Computed values

| compound | space group | case | functional | remark | result |
|---|---|---|---|---|---|
| VMo3Se3Te5 | No. 156 | - | DFT-LDA | doubtful: it includes the strain energy of another functional's geometry | formation energy -0.4 eV/atom |
| Au2RhY | No. 139 | - | r2SCAN meta-GGA | - | unscreened plasma energy of free electrons 3.69 eV; least unscreened plasma energy over polarisations 3.35 eV; lowest plasmon 7.53 eV; sunlight absorbed by an opaque piece 45 %; daylight through a 10 nm film 20 %; width of hyperbolic range 0.00 eV |
| Ti3Mn5Ca7SrO22 | No. 1 | - | r2SCAN+U shifted to the HSE06 gap | - | refractive index at 589 nm (at 39° from a) 2.39; refractive index at 589 nm (at 40° from c) 2.47; refractive index at 589 nm (at 13° from b) 2.61 |
| MgFe2O4 (magnesium ferrite) | No. 91 | - | r2SCAN+U | - | nearest neighbours (Fe–O) 1.89 Å; nearest neighbours (Mg–O) 2.06 Å |
| Co3LiNa4O8 | No. 12 | - | r2SCAN+U shifted to the HSE06 gap | - | refractive index at long wavelengths 2.34; electronic permittivity 5.47; refractive index at 589 nm 2.60; birefringence at long wavelengths 0.408; birefringence at 589 nm 0.629; onset of direct absorption at 1 per μm 2.37 eV |
| Al4Ga4OsRu3 | No. 5 | - | r2SCAN meta-GGA | - | volume 14 Å³/atom |
| C7H9Cl4Hg2NO (100) surface | No. 2 | terminated by H2Cl over CCl, H, C, C, N and Hg2C3H3, from the bulk band edges | r2SCAN+rVV10 | - | surface ionization energy 7.2 eV |
| K2ZnCr2O8·2H2O | No. 15 | - | r2SCAN meta-GGA | - | hole mass (along b) 5.5 m_e; hole mass (at 3° from [10−1]) 13 m_e; hole mass (at 9° from [101]) 32 m_e |
| In5Bi3S12 | No. 12 | valence-band holes | HSE06 + spin-orbit coupling | - | Seebeck coefficient at 300 K (doping 1e+18 per cm³) 613 μV/K; Seebeck coefficient at 300 K (doping 1e+19 per cm³) 416 μV/K; Seebeck coefficient at 300 K (doping 1e+20 per cm³) 227 μV/K; Seebeck coefficient at 300 K (doping 1e+21 per cm³) 56 μV/K |
| FeZr3 | No. 71 | - | r2SCAN meta-GGA | - | mean Bader charge (Zr) 0.58 e; mean Bader charge (Fe) -1.73 e |
| NiCo2Ta | - | thin (0001)-oriented layer, ~12 Å thick, indexed on the ordered crystal's axes, outermost Co replaced by Ru | HSE06 hybrid DFT | - | theoretical band gap 0.0 eV |
| Mn5O8 | No. 12 | - | r2SCAN+U shifted to the HSE06 gap | - | refractive index at 589 nm (at 15° from a) 2.57; refractive index at 589 nm (along b) 2.61; refractive index at 589 nm (at 34° from c) 2.87 |
| AmO8I2 | No. 14 | - | r2SCAN+rVV10 | - | energy above hull 16 meV/atom; cohesive energy 3.64 eV/atom; density 6.06 g/cm³; formation energy with spin-orbit coupling -1.099 eV/atom |
| Al2Ir2Fe2TaTi | No. 115 | - | r2SCAN meta-GGA | - | formation energy -0.7 eV/atom |
| AlCr6Ge | No. 200 | - | r2SCAN meta-GGA | - | bulk modulus 88 GPa |
| CsSbF4 (cesium tetrafluoroantimonate(III)) | No. 55 | self-localized electron | r2SCAN meta-GGA | - | trapping energy 1.92 eV; level below conduction band 4.97 eV; distortion energy 3.05 eV |